Simulation summary

La(CN2)Cl (space group P21/m, monoclinic), Cl vacancy (V(Cl)), in equilibrium with the competing phases the host would decompose into | r²SCAN with HSE06 band edges | E_f(q = +1, E_F = E_VBM): -2.03 eV | E_f(q = 0, E_F = E_VBM): 1.64 eV | E_f(q = -1, E_F = E_VBM): 5.83 eV
La2MgTiO6 (space group P21/c, monoclinic), O vacancy (V(O)), 4e (0.33, 0.22, 0.04), under optimal growth conditions for forming this defect | r²SCAN with HSE06 band edges (remark: further charges may be stable) | E_f(q = +2, E_F = E_VBM): -6.39 eV | E_f(q = +1, E_F = E_VBM): -3.03 eV | E_f(q = 0, E_F = E_VBM): 0.97 eV
GeIrSe (space group P21), I on Se's site, site 2a at 0.15 0.75 0.62, in the growth that favours it most | r²SCAN with HSE06 band edges (remark: further charges may be stable) | E_f(q = +1, E_F = E_VBM): 1.35 eV | E_f(q = 0, E_F = E_VBM): 2.59 eV
ordered Cd0.8Zn0.2Te (space group R3m, rhombohedral), Sm substituting for Cd (Sm(Cd)), at (0, 0, 0) on Wyckoff site 3a, growth optimized to form this defect | r²SCAN+rVV10 with HSE06 band edges | E_f(q = +1, E_F = E_VBM): 0.28 eV | E_f(q = 0, E_F = E_VBM): 1.84 eV | E_f(q = -1, E_F = E_VBM): 3.96 eV
CaSe2O5 (space group Pbca, orthorhombic), N substituting for O (N(O)), Wyckoff position 8c at (0.24, 0.13, 0.77), growth conditions giving the defect its lowest formation energy | r²SCAN with HSE06 band edges | E_f(q = +3, E_F = E_VBM): 2.06 eV | E_f(q = +2, E_F = E_VBM): 2.46 eV | E_f(q = +1, E_F = E_VBM): 2.97 eV | E_f(q = 0, E_F = E_VBM): 3.91 eV | E_f(q = -1, E_F = E_VBM): 5.70 eV
SrO2 (space group C2/c, monoclinic), H at an interstitial site (H(i)), in equilibrium with the competing phases the host would decompose into | r²SCAN with HSE06 band edges | E_f(q = +1, E_F = E_VBM): 0.65 eV | E_f(q = 0, E_F = E_VBM): 1.16 eV | E_f(q = -1, E_F = E_VBM): 2.86 eV
HgCd3Se4 (space group P-43m), In on Cd's site, in the growth that favours it most | r²SCAN+rVV10 with HSE06 band edges | E_f(q = +1, E_F = E_VBM): -0.97 eV | E_f(q = 0, E_F = E_VBM): 0.09 eV
MgSiO3 (space group Pbca), interstitial Mg, in the growth that favours it most | r²SCAN with HSE06 band edges (remark: further charges may be stable) | E_f(q = +2, E_F = E_VBM): -5.45 eV